With Meep, on r2SCAN+rVV10, we obtain for Ru4GaGe3 (#123) a dense-line contrast of the mask of 99.1 % and a mask-induced best-focus difference between two pitches of 8.4 nm. Calculations on Hf5Se8 (#12) with Meep, on r2SCAN+rVV10 yield a dense-line contrast of the mask of 98.9 % and a mask-induced best-focus difference between two pitches of 6.8 nm.